NiPtRh (I4mm) by r²SCAN -> Fermi-level density of states 0.96 per eV per atom
Sb2VZr6 (P-62m) by r²SCAN -> Fermi-level density of states 0.76 per eV per atom
V3Mo3Si2 (Pmm2) by r²SCAN -> Fermi-level density of states 0.37 per eV per atom
I8K3Tl4 (C2/m) by r2SCAN+rVV10 -> Fermi-level density of states 0.13 per eV per atom
CuNiS4 (C2/c) by r2SCAN+rVV10 -> Fermi-level density of states 0.37 per eV per atom
BMn2W (Cmcm) by r²SCAN -> Fermi-level density of states 0.47 per eV per atom
NiP4V3 (Pm) by r²SCAN -> Fermi-level density of states 0.34 per eV per atom
NPTi3 (Cmcm) by r²SCAN -> Fermi-level density of states 0.42 per eV per atom